CaFe2Si2 (space group I4/mmm) was studied in r2SCAN, where its states at the Fermi level per eV per atom of its element (Ca 3d) equals 0.17, its states at the Fermi level per eV per atom of its element (Fe 3d) equals 0.59 and its states at the Fermi level per eV per atom of its element (Si 3p) equals 0.15. Within r2SCAN+rVV10, LaYSe2 (space group R-3m) is found to have a states at the Fermi level per eV per atom of its element (La 5d) of 0.87, a states at the Fermi level per eV per atom of its element (La 4f) of 0.23, a states at the Fermi level per eV per atom of its element (Y 4d) of 0.68 and a states at the Fermi level per eV per atom of its element (Se 4p) of 0.074.